DFT results

Rh4Ru [R-3m] / DFT-r2SCAN / nearest neighbours (Ru–Rh) 2.66 Å / nearest neighbours (Rh–Rh) 2.68 Å
LaCoPO [P4/nmm] / DFT-PBEsol / plasma energy (carriers by spin, majority) 2.7 eV / states at Fermi level (carriers by spin, majority) 0.18 per eV per atom / electron phonon coupling lambda (carriers by spin, majority) 0.39 / transport electron phonon coupling (carriers by spin, majority) 0.46 / plasma energy (carriers by spin, minority) 1.8 eV / electron phonon coupling lambda (carriers by spin, minority) 0.16